First-principles data

compound & symmetry & theory & result \\
\hline
NbSrF6 & Fm-3m & SOGGA & conventional cell volume (32 atoms) 668.0 Å³ \\
Pd2BaGe & R-3m & HSE06 & unit cell volume (hexagonal axes) 282.0 Å³; number of formula units Z 3 \\
YPdAuZn5 & C2/m & PET-MAD-S 1.6 (machine-learned potential) & conventional cell volume (Z = 4) 553.9 Å³ \\
AlYLi2O4 & I-42m & PET-OMAD-S (machine-learned potential) & unit cell volume 161.9 Å³; number of formula units Z 2 \\